Simulation summary

| formula | symmetry | theory | result |
|---|---|---|---|
| orthorhombic La$_2$Ga$_2$O$_2$Se$_3$S | Pmc2$_1$ | HSE06 | Hill shear modulus 36.05 GPa; Hill Young's modulus E$_H$ 93.02 GPa; frequency of the highest optical mode at Γ in the computed cell 686.8 1/cm; energy of mixing ΔE$_{mix}$ (reference states: LaGaOS$_2$ and LaGaOSe$_2$, both in space group Pbcm) 6.689 meV per atom; ν$_H$ 0.290; polycrystalline longitudinal elastic wave velocity v$_l$ 4.510 km/s |
| monoclinic Fe$_5$Pd | P2/m | EAM (force field) | Hill shear modulus 73.79 GPa; Hill Young's modulus E$_H$ 194.3 GPa; ν$_H$ 0.316; polycrystalline longitudinal elastic wave velocity v$_l$ 5.583 km/s; aggregate shear-wave velocity V$_S$ 2.894 km/s; θ$_D$^el 419.9 K |